[DFT (LDA)] Mn4Se3S (No. 215) (remark: not the ground state): calculated band-gap energy = 0.00 eV
[DFT-HSE06] C14H13N2O6V (No. 2): calculated band-gap energy = 2.13 eV
[DFT-HSE06] In3AlAsP3 (No. 25): calculated band-gap energy = 1.68 eV
[DD-RSH-CAM with spin-orbit coupling] InGaAl2Te6 (P1): calculated band-gap energy = 1.46 eV
[DFT-HSE06] Li2SnS3 (No. 12): calculated band-gap energy = 2.33 eV [measured: Li2SnS3 (monoclinic, C2/c): band gap 2.38 eV]
[DFT-HSE06] CuCoCrO4 (No. 91): calculated band-gap energy = 1.22 eV
[DFT-r2SCAN] Fe3N (No. 20): calculated band-gap energy = 0.00 eV
[r²SCAN+SOC] (11-20) MgZrO3 surface (No. 148), thickness t = 5.3 Å: calculated band-gap energy = 4.69 eV
[DFT-HSE06] Ca3TeO6 (R-3): calculated band-gap energy = 4.96 eV
[DFT-r2SCAN] V2MnIr (No. 216): calculated band-gap energy = 0.00 eV
[SCAN] ferberite (FeWO4) (P2/c): calculated band-gap energy = 0.00 eV
[DFT-HSE06] Li2PtH4 (No. 139): calculated band-gap energy = 2.97 eV